DFT results

Task: estimate the r2SCAN+U result for Mn$_{2}$LuO$_{5}$ (space group No. 55).
Answer: occupation n_5d per Lu atom 1.1, barycentre of the filled part of the Lu 5d band referenced to the valence band edge E$_{v}$ -3.84 eV, occupation n_4f per Lu atom 14, barycentre of the filled part of the Lu 4f band referenced to the valence band edge E$_{v}$ -2.78 eV, occupation n_3d per Mn atom 4.8 and barycentre of the filled part of the Mn 3d band referenced to the valence band edge E$_{v}$ -3.94 eV

Q: What does r2SCAN meta-GGA give for V2Ni21B6 (space group Fm-3m)?
A: The avg. Bader vol. (V) is 9.8 Å³, the avg. Bader vol. (Ni) is 10.2 Å³ and the avg. Bader vol. (B) is 7.0 Å³.